Calculated properties

When Ga<sub>4</sub>BAs<sub>5</sub> (space group R3m, No. 160) ([11-20] axis strained by +1%, remaining dimensions unchanged) is calculated with r²SCAN+D4, the theoretical band gap is 0.18 eV.
When Pd<sub>3</sub>La<sub>4</sub>Si (space group Pmm2, No. 25) is calculated with DFT (r2SCAN), the unscreened plasma energy of free electrons is 3.02 eV, the least unscreened plasma energy over polarisations is 1.54 eV, the lowest plasmon is 11.58 eV, the plasmonic quality −ε1/ε2 at 633 nm is 0.14, the sunlight absorbed by an opaque piece is 45 % and the daylight through a 10 nm film is 31 %.
We ran DFT (r2SCAN) on Li3GaSiO5 (space group Pna21) and found that its elastic constant (C11) is 163 GPa, its elastic constant (C12) is 60.9 GPa, its elastic constant (C13) is 52.6 GPa, its elastic constant (C22) is 142 GPa, its elastic constant (C23) is 50.3 GPa and its elastic constant (C33) is 170 GPa.
When AtBr<sub>2</sub>Cl (space group Cmc2<sub>1</sub>, No. 36) is calculated with HSE06+D3 (remark: doubtful: it relaxed to a cell whose proportions differ from the given one's by over 8%), the theoretical band gap is 2.28 eV.